{"formula": "Sn2(BF4)F3", "sg": "C2", "xc": "r2SCAN+rVV10", "magnetic moment [μB per formula unit]": 0.00}